crystal	symmetry	system	theory	result
TlSrF5	C2/c	-	G0W0 with spin-orbit coupling	calculated band gap E<sub>g</sub> 6.11 eV
As<sub>2</sub>Ba<sub>3</sub>Br<sub>3</sub>PSr<sub>3</sub>	Cm	biaxially strained by +3.6% in the (010) plane, cell otherwise fixed	DFT (r2SCAN)	lowest zone-center optical phonon frequency (negative if imaginary) 42.05 1/cm; ε<sub>∞</sub> (isotropic average) 4.902; static refractive index n(0) averaged over directions 2.214
CsNaMnCl4Br2	I-4m2	-	hybrid DFT (HSE06)	cell volume per atom 29.8 Å³ per atom
CoIrAl2	I4/mmm	-	DFT (r2SCAN)	formation energy -0.82 eV per atom